crystal, space group, system, method, remark, result, experimental value
SBN50, P4/mmm, -, hybrid DFT (HSE06), -, electronic part of the relative permittivity (ε_el) 5.24; index of refraction (n) 2.29; linear birefringence 0.000; sub-gap reflectivity R 0.153; electronic polarizability volume 35.1 Å³ per formula unit, "Ba0.5Sr0.5Nb2O6 (alloy, P4bm): refractive index = 2.2734 (single crystal, at 632.8 nm, along c, 298 K), size of the birefringence = 0.039 (single crystal, at 632.8 nm, 298 K)"
InNi₂Sn, P4/mmm, -, PET-OMat-S (machine-learned potential), -, lowest optical phonon frequency at Γ (imaginary shown as negative) 39.29 cm-1, -
RuIn₃(111) surface, P4₂/mnm, "top layer 2 In, then Ru, from the bulk band edges", hybrid DFT (HSE06), -, surface electron affinity 3.72 eV, -
Ta₂Ru₃Sn₂, R3m, free carriers (electrons), HSE06 + spin-orbit coupling, -, (PF/τ)_max (300 K) 7.3 ×10¹⁰ W/(m K² s); (PF/τ)_max (600 K) 18 ×10¹⁰ W/(m K² s); (PF/τ)_max (900 K) 29 ×10¹⁰ W/(m K² s), -
KAlSe2, I4/mcm, -, PET-MAD-S 1.6 (machine-learned potential), -, bulk modulus K 28 GPa, -
CaAgBi, P6₃mc, "Ag vacancy, growth conditions giving the lowest defect formation energy", r2SCAN+rVV10 with HSE06 band edges, "Its formation energy is below zero at every Fermi level, so either the crystal takes up this defect in bulk, or a competing phase that would limit it isn't listed", E_form (E_F at midgap) -0.44 eV, -
VMoAu, C2/m, -, DFT (r2SCAN), -, V 3d orbital occupancy per atom 3.9; mean energy of the filled vanadium 3d states measured from the Fermi level -1.51 eV; Mo 4d orbital occupancy per atom 5.2; mean energy of the filled molybdenum 4d states measured from the Fermi level -2.55 eV; Au 5d orbital occupancy per atom 9.7; mean energy of the filled gold 5d states measured from the Fermi level -4.95 eV, -
La₂Cu₂In, P4/mbm, -, DFT (r2SCAN), -, plasma frequency along the a axis 3.0 eV; plasma frequency ω_p along c 4.0 eV, -
"orthorhombic MoO₃(100)/tetragonal SnO(001), lattice match 2", -, -, r2SCAN+rVV10, -, W_sep 0.371 J/m²; minimum atom–atom distance between film and substrate 1.98 Å; interface dipole potential step ΔV 2.55 eV, -
GaAlWO6, P-31c, -, DFT (PBEsol), -, lowest optical phonon frequency at Γ (imaginary shown as negative) 110.8 cm-1; average high-frequency dielectric constant 5.307; isotropically averaged refractive index n(λ → ∞) 2.304; birefringence Δn (n_e − n_o) -0.147, -
CdI2-type zirconium(IV) telluride, -, +1.6% uniaxial deformation along [11̄00], r2SCAN+D3(BJ), -, density of states N(E) averaged over approximately E_F ± 0.2 eV 0.213 states/eV per atom; Fermi velocity averaged over the Fermi surface 3.683 10⁵ m/s; strain energy 1.671 meV per atom; uniaxial stress σ (positive in tension) 1.095 GPa, -
K₃O(NO₂), I4cm, -, DFT (r2SCAN), -, average K Bader charge 0.82 e; average N Bader charge 0.41 e; average O Bader charge -0.95 e, -
Sr2MgAu4Al3, P-4m2, -, DFT (r2SCAN), -, SC gap 0.20 meV; relative variation of the superconducting energy gap Δ 39 %; London length λ_L 53 nm; superconducting coherence length 400 nm; phonon-enhanced Sommerfeld coefficient 20 mJ/(K² mol of formula units); D(E_F) including both spins 0.52 per eV per atom, -
hexagonal TaSi₂(101̄1)/orthorhombic W₂C(010), -, -, r2SCAN+rVV10, -, W_sep 4.35 J/m²; minimum atom–atom distance between film and substrate 1.96 Å; work function of the film minus that of the substrate -0.113 eV, -
Nb4OTe9I4, C2/c, -, r2SCAN+rVV10, -, Te 5p orbital occupancy per atom 3.9; mean energy of the filled tellurium 5p states measured from the valence band edge -3.12 eV; I 5p orbital occupancy per atom 5.3; mean energy of the filled iodine 5p states measured from the valence band edge -2.60 eV, -
chalcopyrite silver gallium diselenide, -, Se antisite on the Ga site, r2SCAN+rVV10 with HSE06 band edges, -, number of unpaired spins in charge state +1 0.00; number of unpaired spins in charge state 0 1; number of unpaired spins in charge state -1 0.00; number of unpaired spins in charge state -2 1, -
Ta3W2Fe, P4/mmm, -, DFT (r2SCAN), -, formation enthalpy -0.06 eV atom⁻¹, -
stannite-type Cu₂HgGeTe₄, -, -, r2SCAN+rVV10, -, Ge 4p orbital occupancy per atom 2.4; Te 5s orbital occupancy per atom 1.8; mean energy of the filled tellurium 5s states measured from the Fermi level -11.84 eV; Te 5p orbital occupancy per atom 4.5; mean energy of the filled tellurium 5p states measured from the Fermi level -3.32 eV, -
Ba₃Ir₂O₉, P3̄m1, -, DFT (r2SCAN), -, bulk modulus K 89 GPa, -
MnP-type tungsten monophosphide, -, "+1.5% strain along [010], no Poisson relaxation", DFT (r2SCAN), -, mean nearest-neighbour distance 2.462 Å; shortest W–neighbor distance in the first coordination shell 2.462 Å; distance from W to its farthest first-shell neighbor 2.567 Å, -
Na3CdSbSe4, P21/c, -, r2SCAN+rVV10, -, "calculated direct gap E_g,dir with spin-orbit coupling included 2.30 eV", -
Ce₃Zn₁₁, Immm, -, DFT (r2SCAN), -, magnetisation μ_0M 0.16 T, -
SrNiPdGa₅, Imm2, -, DFT (r2SCAN), -, mean atomic volume 18.0 Å3/atom, -
Ba2ThPuO6, I4/m, -, DFT (r2SCAN), -, formation enthalpy -3.46 eV atom⁻¹, -
Pt₇Ni₂, P3̄1m, at p = 2.5 GPa, vdW-DF-cx, -, density of states N(E) averaged over approximately E_F ± 0.2 eV 1.628 states/eV per atom; spin polarization near E_F -39.80 %; highest spin moment of any atom 0.853 μ_B, -
ScCrAs₂, R3̄m, -, DFT (r2SCAN), -, net spin moment 0.72 μB per atom, -
Sr₄FeNbO₈, Cmmm, -, r2SCAN+U, -, hydrostatic pressure coefficient of the energy gap -8.3 meV/GPa; calculated derivative of the band gap with respect to ln V 1.08 eV; calculated direct-gap volume deformation potential a_V 1.11 eV; logarithmic derivative of the magnetic moment with respect to volume 0.04; K 131 GPa, -
AgCuCdSiSe4, I-4, "Se vacancy, in the growth that favours it most", r2SCAN with HSE06 band edges, -, E_form (E_F at midgap) 1.76 eV, -
Y₂IrO₅, P1̄, -, DFT (r2SCAN), -, formation enthalpy -2.71 eV atom⁻¹, -
Ra2Sr2SiGe, P-4m2, -, AK13, doubtful, hole conductivity effective mass (directional harmonic mean) 0.783 mₑ, -
NbW₅, Cmmm, -, DFT (r2SCAN), -, total e–ph coupling constant 0.20; percentage of the electron-phonon coupling constant λ from the three lowest branches 18 %; superconducting transition temperature 0.00 K; anisotropic T_c 0.00 K; phonon-enhanced Sommerfeld coefficient 6.2 mJ/(K² mol of formula units); D(E_F) including both spins 0.36 per eV per atom, -
MgAg₆Ga₈, R3̄, -, DFT (r2SCAN), -, 400–700 nm absorption cross section per volume of a sphere in water in the small-particle limit 8.6 μm²/μm³; 700–1350 nm absorption cross section per volume of a sphere in water in the small-particle limit 2.4 μm²/μm³, -